CuAgSn$_{6}$ (space group R-3, no. 148)
functional: SG4
unit-cell volume (hexagonal axes, Z = 3): 568.6 Å³

Fr$_{2}$NaAcCl$_{6}$ (space group P-3m1, no. 164)
functional: HSE06
unit-cell volume (10 atoms): 380.6 Å³

Na$_{2}$PtI$_{6}$ (space group R-3, no. 148)
functional: rev-vdW-DF2
unit-cell volume (hexagonal axes): 947.1 Å³
number of formula units Z: 3

strontium titanate (space group R3m, no. 160)
functional: rigid-ion Morse (force field)
remark: doubtful
unit-cell volume (hexagonal axes, Z = 3): 181.1 Å³

Cd$_{3}$Zn$_{3}$S$_{5}$Se (space group P3m1, no. 156)
functional: r²SCAN
unit-cell volume (12 atoms): 275.5 Å³

A15 V$_{3}$Sn (space group Pm-3n, no. 223)
functional: GGA-PBEsol
unit-cell volume (Z = 2): 117.6 Å³

Ti2TaRh (space group P4/mmm)
functional: GGA-PBEsol
unit-cell volume: 62.42 Å³
number of atoms in the cell: 4

TaNb$_{3}$N$_{4}$ (space group P-6m2, no. 187)
functional: PET-OMAD-S (machine-learned potential)
unit-cell volume: 85.29 Å³
number of formula units Z: 1
volume per atom: 10.66 Å³

Na4CuPdF8 (space group P-1)
functional: GGA-PBEsol
unit-cell volume: 179.2 Å³
number of formula units Z: 1

Pb$_{2}$Mg$_{5}$S$_{4}$Se$_{3}$ (space group R3m, no. 160)
functional: r²SCAN
unit-cell volume (hexagonal axes, Z = 3): 1137 Å³

lanthanum tantalum oxynitride (space group Pna2$_{1}$, no. 33)
functional: rev-vdW-DF2
unit-cell volume: 265.6 Å³
number of atoms in the cell: 20
volume per atom: 13.28 Å³

titanium dioxide (space group C2/c, no. 15)
functional: rigid-ion Morse (force field)
unit-cell volume (Z = 16): 763.1 Å³

Lu2Sc4TaO12 (space group P1)
functional: MACE-MPA-0 (machine-learned potential)
unit-cell volume: 231.6 Å³
number of formula units Z: 1

Zr2Ta3Nb3O12 (space group P1)
functional: r²SCAN
unit-cell volume: 280.5 Å³
number of formula units Z: 1
volume per atom: 14.03 Å³

CuPt$_{3}$ (space group P4/mmm, no. 123)
functional: LDA
unit-cell volume: 55.26 Å³
number of formula units Z: 1
volume per atom: 13.81 Å³

Al2Se3 (space group I41md)
functional: HSE06
unit-cell volume (20 atoms): 558.3 Å³

tantalum (space group Im-3m, no. 229)
functional: r²SCAN
unit-cell volume (2 atoms): 36.32 Å³

LaBe$_{2}$H$_{7}$ (space group P4$_{1}$2$_{1}$2, no. 92)
functional: r²SCAN
unit-cell volume: 320.8 Å³
number of formula units Z: 4
volume per atom: 8.020 Å³

Tl3AsO4 (space group P63)
functional: HSE06
unit-cell volume: 379.6 Å³
number of formula units Z: 2
volume per atom: 23.72 Å³

In$_{2}$AlO$_{4}$ (space group P6$_{3}$/mmc, no. 194)
functional: r²SCAN
unit-cell volume (Z = 2): 166.3 Å³

LiRa5Au (space group P-6m2)
functional: r²SCAN
unit-cell volume (Z = 1): 395.4 Å³

ZnGaVO$_{4}$ (space group C2/m, no. 12)
functional: r²SCAN+U
unit-cell volume (28 atoms): 294.8 Å³

Mg4CdS5 (space group R3m)
functional: TM
unit-cell volume (hexagonal axes, 30 atoms): 687.1 Å³
volume per atom: 22.90 Å³

rock-salt indium antimonide
functional: r²SCAN
unit-cell volume (8 atoms): 225.6 Å³
volume per atom: 28.20 Å³